{"formula": "NiTe", "case": "sheet", "xc": "LDA", "DOS within ~0.2 eV of EF [states/eV per atom]": 0.910}
{"formula": "Pb3CdS2Se2", "sg": "R3m", "case": "under uniaxial strain of -3% in the [11-20] direction", "xc": "r2SCAN", "lowest zone-centre optic mode frequency (negative when imaginary) [cm⁻¹]": 23.01}
{"formula": "ZnAlBO4", "sg": "I-4", "xc": "r2SCAN+D4", "remark": "without LO-TO splitting", "highest-frequency Γ mode without LO–TO splitting [cm⁻¹]": 941}
{"formula": "CdAuO2", "sg": "P-1", "xc": "HSE06", "computed minimum vertical gap between the valence and conduction bands [eV]": 2.58, "bandgap calculated with spin–orbit coupling (SOC) [eV]": 2.16, "computed Eg^dir (with SOC) [eV]": 2.53}
{"formula": "Ba5Mg2Sb5F", "sg": "Cmcm", "xc": "r2SCAN+rVV10", "shortest Ba–F distance [Å]": 2.65, "closest Sb–Sb contact distance [Å]": 2.82, "shortest Mg–Sb distance [Å]": 2.90, "shortest Ba–Sb distance [Å]": 3.47}
{"formula": "Ba2Cu2Te2S", "sg": "C2/m", "xc": "r2SCAN+rVV10", "shortest Cu–S distance [Å]": 2.38, "shortest Cu–Te distance [Å]": 2.67, "shortest Ba–S distance [Å]": 3.04}
{"formula": "MgZrCl6", "sg": "P-31c", "xc": "r2SCAN+rVV10", "Mg-site Vzz [×10²¹ V/m²]": 0.00, "Zr-site Vzz [×10²¹ V/m²]": 0.67, "η of the EFG at Zr": 0.00, "abs(CQ) for Zr [MHz]": 2.85, "highest ν_NQR(Zr) [MHz]": 0.855, "Cl-site Vzz [×10²¹ V/m²]": -5.10}
{"formula": "V3Cr3Ge2", "sg": "R32", "xc": "PBEsol", "bulk modulus K [GPa]": 229}
{"formula": "ZrRh", "sg": "Pm-3m", "xc": "r2SCAN", "wavelength of the dip in R(λ) [nm]": 480, "reflectance at the dip [%]": 32}
{"formula": "Pd2CuSn2", "sg": "P-3m1", "case": "lattice fixed to that of Pd2AgSn2", "xc": "r2SCAN", "lowest zone-centre optic mode frequency (negative when imaginary) [cm⁻¹]": 63.70}
{"formula": "ordered Na0.5Li0.5HgF3", "sg": "R-3", "xc": "r2SCAN+SOC", "magnitude of the valence-band spin splitting [meV]": 0.00, "VB spin-splitting coefficient α [eV Å]": 0.00, "conduction band spin-splitting energy [meV]": 0.00, "conduction-band spin-splitting constant α [eV Å]": 0.00}
{"formula": "ordered Mg0.75Zn0.25O", "sg": "Pmmm", "case": "+1.2% biaxial strain parallel to (001)", "xc": "r2SCAN", "atomic volume [Å³/atom]": 9.5}